Within r2SCAN, orthorhombic La₅PdGe₂ (space group Pbam) is found to have a σ_abs/V for a small spherical nanoparticle in water at λ = 400–700 nm of 18 μm²/μm³ and a σ_abs/V for a small spherical nanoparticle in water at λ = 700–1350 nm of 5.5 μm²/μm³.
Within r2SCAN, hexagonal MgMnB₄ (space group P6/mmm) is found to have a σ_abs/V for a small spherical nanoparticle in water at λ = 400–700 nm of 17 μm²/μm³ and a σ_abs/V for a small spherical nanoparticle in water at λ = 700–1350 nm of 8.4 μm²/μm³.
tetragonal Ag₄Au₅ (space group I4/mmm) was studied in r2SCAN, where its σ_abs/V for a small spherical nanoparticle in water at λ = 400–700 nm equals 38 μm²/μm³ and its σ_abs/V for a small spherical nanoparticle in water at λ = 700–1350 nm equals 0.84 μm²/μm³.
cubic FeRhPdCu (space group F4̄3m) was studied in r2SCAN, where its σ_abs/V for a small spherical nanoparticle in water at λ = 400–700 nm equals 11 μm²/μm³ and its σ_abs/V for a small spherical nanoparticle in water at λ = 700–1350 nm equals 3.7 μm²/μm³.
monoclinic Sc₂Rh₂Ga₃Ge (space group Cm) was studied in r2SCAN, where its σ_abs/V for a small spherical nanoparticle in water at λ = 400–700 nm equals 17 μm²/μm³ and its σ_abs/V for a small spherical nanoparticle in water at λ = 700–1350 nm equals 6.4 μm²/μm³.
Within r2SCAN, hexagonal Zr₄InAsN₂ (space group P6̄m2) is found to have a σ_abs/V for a small spherical nanoparticle in water at λ = 400–700 nm of 15 μm²/μm³ and a σ_abs/V for a small spherical nanoparticle in water at λ = 700–1350 nm of 5.1 μm²/μm³.
Within r2SCAN, MoPd6Sn (space group P4/mmm) is found to have a σ_abs/V for a small spherical nanoparticle in water at λ = 400–700 nm of 11 μm²/μm³ and a σ_abs/V for a small spherical nanoparticle in water at λ = 700–1350 nm of 3.3 μm²/μm³.
orthorhombic Ba₂CaPd₂ (space group Immm) was studied in r2SCAN, where its σ_abs/V for a small spherical nanoparticle in water at λ = 400–700 nm equals 25 μm²/μm³ and its σ_abs/V for a small spherical nanoparticle in water at λ = 700–1350 nm equals 8.1 μm²/μm³.
Within r2SCAN, tetragonal SrPtCuAs₂ (space group P4/nmm) is found to have a σ_abs/V for a small spherical nanoparticle in water at λ = 400–700 nm of 22 μm²/μm³ and a σ_abs/V for a small spherical nanoparticle in water at λ = 700–1350 nm of 7.2 μm²/μm³.
BaRhPdSn2 (space group I-4m2) was studied in r2SCAN, where its σ_abs/V for a small spherical nanoparticle in water at λ = 400–700 nm equals 25 μm²/μm³ and its σ_abs/V for a small spherical nanoparticle in water at λ = 700–1350 nm equals 10 μm²/μm³.
tetragonal Pt₆Cu₂Al (space group P4₂/mnm) was studied in r2SCAN, where its σ_abs/V for a small spherical nanoparticle in water at λ = 400–700 nm equals 15 μm²/μm³ and its σ_abs/V for a small spherical nanoparticle in water at λ = 700–1350 nm equals 3.0 μm²/μm³.
LaIrSb (space group I41md) was studied in r²SCAN+rVV10, where its σ_abs/V for a small spherical nanoparticle in water at λ = 400–700 nm equals 17 μm²/μm³ and its σ_abs/V for a small spherical nanoparticle in water at λ = 700–1350 nm equals 5.1 μm²/μm³.
monoclinic Ti₂CuGa₃ (space group Cm) was studied in r2SCAN, where its σ_abs/V for a small spherical nanoparticle in water at λ = 400–700 nm equals 12 μm²/μm³ and its σ_abs/V for a small spherical nanoparticle in water at λ = 700–1350 nm equals 5.5 μm²/μm³.
Within r2SCAN, cubic V₆RhIr (space group Pm3̄) is found to have a σ_abs/V for a small spherical nanoparticle in water at λ = 400–700 nm of 9.8 μm²/μm³ and a σ_abs/V for a small spherical nanoparticle in water at λ = 700–1350 nm of 2.5 μm²/μm³.
LaPdAgAl2 (space group P4/nmm) was studied in r2SCAN, where its σ_abs/V for a small spherical nanoparticle in water at λ = 400–700 nm equals 30 μm²/μm³ and its σ_abs/V for a small spherical nanoparticle in water at λ = 700–1350 nm equals 5.6 μm²/μm³.
monoclinic Ga₅Al₇ (space group C2/m) was studied in r2SCAN, where its σ_abs/V for a small spherical nanoparticle in water at λ = 400–700 nm equals 1.5 μm²/μm³ and its σ_abs/V for a small spherical nanoparticle in water at λ = 700–1350 nm equals 0.40 μm²/μm³.